{"formula": "BiPb2Ba4AsSb2", "sg": "Pm, No. 6", "xc": "hybrid DFT (HSE06)", "me* [m_0]": 0.22}
{"formula": "Pb3MoO6", "sg": "R-3", "xc": "DFT (LDA)", "me* [m_0]": 0.45}
{"formula": "InTlICl", "sg": "R3m, No. 160", "xc": "r2SCAN+rVV10", "me* [m_0]": 0.63}
{"formula": "WMgF6", "sg": "R-3, No. 148", "xc": "r2SCAN+U", "me* [m_0]": 42.00}
{"formula": "C6H12BO4N2Br", "sg": "P1, No. 1", "xc": "r2SCAN+rVV10", "me* [m_0]": 4.50}
{"formula": "Rb2KCs3O6", "sg": "Imm2, No. 44", "xc": "r2SCAN+D4", "me* [m_0]": 0.65}
{"formula": "TiLaCsS4", "sg": "P21/m, No. 11", "xc": "r2SCAN+rVV10", "me* [m_0]": 2.90}
{"formula": "β-oxygen", "case": "+1% biaxial strain in the (0001) plane", "xc": "r2SCAN+D3(BJ)", "me* [m_0]": 2.88}